Calculations on Co2Pt3NiCuAu [P-1] with GGA-PBEsol yield a cell volume V (Z = 2) of 212.7 Å³.
With r²SCAN, we obtain for LiInAuSn [F-43m] a conventional cell volume (Z = 4) of 327.0 Å³.
Calculations on LaYCu2O2S2 [P4mm] with r²SCAN yield a volume of the unit cell (8 atoms) of 128.2 Å³.
Calculations on SrLi2O2 [I41/amd] with r²SCAN yield a cell volume V of 273.1 Å³, a number of formula units Z of 4 and a volume per atom of 13.65 Å³.
With r²SCAN, we obtain for Ti₃C₂N [Immm] a unit cell volume (12 atoms) of 118.8 Å³.
Calculations on 1:2 ordered perovskite Nb₂MgBa₃O₉ with optB86b-vdW yield a unit cell volume of 204.8 Å³ and a number of atoms in the cell of 15.
Calculations on GaCoFe₂ [F-43m] with HSEsol yield a unit cell volume of 189.8 Å³ and a number of atoms in the cell of 16.
Calculations on Be₂MgS₃ [Cc] with r²SCAN yield a volume of the conventional unit cell of 404.9 Å³, a number of atoms in the cell of 24 and a volume per atom of 16.87 Å³.
Calculations on diamond-cubic Ge [Fd-3m] with MACE-MPA-0 (machine-learned potential) yield a unit cell volume (8 atoms) of 187.1 Å³.
With SevenNet-0 (machine-learned potential), we obtain for HfNbN2 [C2] a conventional cell volume (Z = 8) of 366.0 Å³.
Calculations on Mg2VO3 [C2/m] with r²SCAN yield a unit cell volume of 343.4 Å³ and a number of atoms in the cell of 36.
With BLYP, we obtain for wurtzite InN [P6₃mc] a volume of the conventional unit cell of 66.88 Å³ and a number of formula units Z of 2.
Calculations on GeO2 [I41/amd] with PET-OMat-S (machine-learned potential) yield a unit-cell volume of 130.1 Å³, a number of formula units Z of 4 and a volume per atom of 10.84 Å³.
With r²SCAN, we obtain for BeCeN₂ [Cmcm] a cell volume of 174.9 Å³ and a number of atoms in the cell of 16.
Calculations on Ga₂SrSi₂O₈ [Pnma] with r²SCAN yield a unit-cell volume (52 atoms) of 727.0 Å³.
Calculations on Pd₂Ti [I4/mmm] with MACE-MPA-0 (machine-learned potential) yield a unit cell volume (Z = 2) of 93.91 Å³ and a volume per atom of 15.65 Å³.
Calculations on post-perovskite SnCaO₃ with PET-MAD-S 1.6 (machine-learned potential) yield a cell volume V (Z = 4) of 244.0 Å³.
With r²SCAN, we obtain for Au₅AgMg₃ [P6₃/mcm] a unit cell volume of 315.0 Å³, a number of formula units Z of 2 and a volume per atom of 17.50 Å³.
Calculations on K2AgVTe4 [Fddd] with PET-OMat-S+D3(BJ) (machine-learned potential) yield a cell volume (64 atoms) of 2076 Å³.
Calculations on ReB₄ [P6₃/mmc] with optB86b-vdW yield a unit cell volume (Z = 2) of 80.60 Å³.
Calculations on MnHf₅Sb₂ [I4/mcm] with r²SCAN yield a cell volume of 661.8 Å³ and a number of formula units Z of 4.
With PET-OMat-S (machine-learned potential), we obtain for Ni₃PdSi₄ [P2₁/m] a cell volume of 205.8 Å³ and a number of formula units Z of 2.
Calculations on In₈ZnAg₃ [Pm-3m] with r²SCAN yield a unit cell volume (Z = 1) of 284.6 Å³.
Calculations on ordered ScTe₀.₅Se₀.₅ [P4/mmm] with PET-OMAD-S (machine-learned potential) yield a unit cell volume (4 atoms) of 88.49 Å³ and a volume per atom of 22.12 Å³.